Cu2MgSnTe4 (P-42m), at 300 K by r2SCAN+rVV10 (remark: metallic, and in good metals electrons carry most of the heat; the lattice part leaves out scattering by electrons, so may be too high) -> lattice thermal conductivity 7.0 W/(m K), isotopically pure lattice thermal conductivity 7.1 W/(m K), lattice thermal conductivity in 100 nm grains 3.4 W/(m K), lattice thermal diffusivity 5.2 mm²/s, isochoric heat capacity 1.35 MJ/(m³ K), heat capacity weighted anharmonic linewidth percent of frequency 1.4
Na$_2$RuBr$_6$ (P2$_1$/c, no. 14) by r2SCAN+rVV10 -> volume 26.5 Å³/atom
C$_8$H$_{12}$N$_2$O$_3$ (P2$_1$, no. 4) by r2SCAN+rVV10 -> nearest neighbours (H–N) 1.01 Å, nearest neighbours (C–H) 1.09 Å, nearest neighbours (C–O) 1.25 Å
Cs$_2$Li$_2$BaBr$_6$ (C2/m, no. 12) by r2SCAN+rVV10 -> mean Bader basin volume (Cs) 41.9 Å³, mean Bader basin volume (Li) 4.2 Å³, mean Bader basin volume (Ba) 28.2 Å³, mean Bader basin volume (Br) 48.5 Å³
ordered CdTa$_{0.5}$Nb$_{0.5}$O$_3$ (P3, no. 143), wavelength: 589 by HSE06 -> refractive index at 589 nm on HSE06's bands 2.12, birefringence at 589 nm on HSE06's bands 0.162
Ba2Zn5Sn (Cmcm) by r²SCAN -> field gradient Vzz (Sn) -9.88 ×10²¹ V/m², field gradient's asymmetry (Sn) 0.27
amorphous Pb45Nb27Zr20Bi8 oxide by r2SCAN+rVV10 (remark: a learned potential made the glass; the cells have voids; this method failed its lab check; its conductivities tend to be low) -> Allen-Feldman thermal conductivity (600 K) 0.563 W/(m K)
monoclinic MnH2Se2 (C2/m, No. 12) by r2SCAN+rVV10 -> quadrupole coupling size (H) 0.223 MHz, highest NQR line (H) 0.167 MHz, field gradient Vzz (Se) -4.04 ×10²¹ V/m², field gradient's asymmetry (Se) 0.00
K$_2$SrSnCl$_6$ (R3, no. 146) by r2SCAN+rVV10 -> energy above hull 58 meV/atom, cohesive energy 3.63 eV/atom, density 2.60 g/cm³, formation energy with spin-orbit coupling -2.117 eV/atom
PrNi$_4$Cd (F$\bar{4}$3m, no. 216), (111)-oriented surface, top layer Ni, then Pr and, on the other side, top layer Cd, then 3 Ni by r²SCAN -> mean surface energy 1.69 J/m², mean tensile surface stress averaged over directions 2.2 N/m
thulium oxyiodide (P4/nmm, no. 129), Te$_{\mathrm{I}}$, defect formation energy minimized over growth conditions by r2SCAN+rVV10 with HSE06 band edges -> formation energy with Fermi level at valence band top (charge +3) 0.13 eV, formation energy with Fermi level at valence band top (charge +2) 0.11 eV, formation energy with Fermi level at valence band top (charge +1) 0.35 eV, formation energy with Fermi level at valence band top (charge 0) 1.29 eV, formation energy with Fermi level at valence band top (charge -1) 2.64 eV
Tl2AgMnBr6 (R-3) by r2SCAN+U+rVV10 -> states at Fermi level with spin-orbit coupling 0.15 per eV per atom
Cu$_3$Fe$_2$(SeO$_3$)$_6$ (P2$_1$/c, no. 14) by r2SCAN+U -> elastic constant (C46) -0.3 GPa
CsNpVI$_6$ (P312, no. 149) by r2SCAN+U+rVV10 -> electron density of states mass 21 m_e, effective density of conduction states at 300 K 2.4e+21 per cm³, distance to the next conduction band of its spin 0.00 eV, distance to the conduction bottom of the other spin 0.66 eV, hole mass 6.1 m_e, hole density of states mass 5.3 m_e
MgCoO3 (Pnma) by r2SCAN+U -> net magnetic moment 0.20 μB/atom
hexagonal C(0001) on BaS(100) by r2SCAN+rVV10 (remark: this method failed a lab check: work of separation) -> work of separation 0.318 J/m²
Ni$_6$AlGe (P4/mmm, no. 123) by r²SCAN -> elastic constant (C11) 305 GPa, elastic constant (C12) 162 GPa, elastic constant (C13) 160 GPa, elastic constant (C33) 304 GPa, elastic constant (C44) 133 GPa, elastic constant (C66) 136 GPa
Rb$_6$OTe$_2$ (P$\bar{3}$m1, no. 164) by r2SCAN+D3(BJ)-ATM -> lowest optical phonon at the zone centre (negative if imaginary) 29.42 cm⁻¹, mean electronic relative permittivity 3.725, long-wavelength refractive index (mean over directions) 1.930
Heusler Co2MnGa (Fm-3m), -0.8% uniaxial strain along [110] by PBEsol -> net magnetic moment 1.02 μB/atom; vs experiment: unstrained Co2MnGa (Fm-3m): saturation moment per atom = 1.02 μB
BaWTeO$_5$F$_2$ (P2$_1$/c, no. 14), self-trapped electron polaron by r²SCAN -> trapping energy 0.92 eV, level below conduction band 2.14 eV, distortion energy 1.22 eV, hopping barrier 0.49 eV
Mg2AgAu3Hg10 (Cm), on the lattice of Mg2AgAu3Zn10 by r²SCAN (remark: doubtful) -> density of states within about 0.4 eV of the Fermi level 0.227 states/eV per atom
Y4Ir3Au (P4/mmm) by r²SCAN -> mean Bader charge (Y) 1.70 e, mean Bader charge (Ir) -1.81 e, mean Bader charge (Au) -1.40 e
gamma2-Mn5Al8 (R3m), (11-20) surface, ending in 2 Al over Mn2Al2 by r²SCAN -> moment within spheres of topmost atoms (Mn) 3.80 μB
Ag$_5$Sn$_2$Te$_7$ (C2, no. 5) by r2SCAN+rVV10 -> states at the Fermi level 0.37 per eV per atom